{"formula": "Ca2CuIn3", "sg": "Pmm2", "xc": "DFT (r2SCAN)", "resistivity times mean free path along worst axis [×10⁻¹⁶ Ω m²]": 33.4}
{"formula": "monoclinic Pt4TaZr", "sg": "C2/m", "xc": "DFT (r2SCAN)", "resistivity times mean free path along worst axis [×10⁻¹⁶ Ω m²]": 23.1}
{"formula": "Nb6VRh", "sg": "I4/mmm", "xc": "DFT (r2SCAN)", "resistivity times mean free path along worst axis [×10⁻¹⁶ Ω m²]": 20.2}
{"formula": "YCoNi", "sg": "P-6m2", "xc": "DFT (r2SCAN)", "resistivity times mean free path along worst axis [×10⁻¹⁶ Ω m²]": 51.4}
{"formula": "hexagonal SnRhCe", "sg": "P-62m", "xc": "DFT (r2SCAN)", "resistivity times mean free path along worst axis [×10⁻¹⁶ Ω m²]": 47.5}
{"formula": "monoclinic Bi2Pd3Sb2", "sg": "C2/m", "xc": "DFT (r2SCAN)", "resistivity times mean free path along worst axis [×10⁻¹⁶ Ω m²]": 20.0}
{"formula": "hexagonal MnHf3Sc3Sb2", "sg": "P-62m", "xc": "DFT (r2SCAN)", "resistivity times mean free path along worst axis [×10⁻¹⁶ Ω m²]": 41.6, "spin polarisation of current [%]": 32}
{"formula": "Ba3HfP3", "sg": "P21/c", "xc": "r2SCAN+rVV10", "resistivity times mean free path along worst axis [×10⁻¹⁶ Ω m²]": 384}
{"formula": "orthorhombic Pb4Pt2BaNa", "sg": "Amm2", "xc": "DFT (r2SCAN)", "resistivity times mean free path along worst axis [×10⁻¹⁶ Ω m²]": 27.2}
{"formula": "orthorhombic Bi2GaLa5", "sg": "Pbam", "xc": "r2SCAN+rVV10", "resistivity times mean free path along worst axis [×10⁻¹⁶ Ω m²]": 52.3, "spin polarisation of current [%]": 10}
{"formula": "tetragonal Ni6AsTe2", "sg": "I4mm", "xc": "DFT (r2SCAN)", "resistivity times mean free path along worst axis [×10⁻¹⁶ Ω m²]": 49.4}
{"formula": "orthorhombic AgPd", "sg": "Pmmn", "xc": "DFT (r2SCAN)", "resistivity times mean free path along worst axis [×10⁻¹⁶ Ω m²]": 13.8}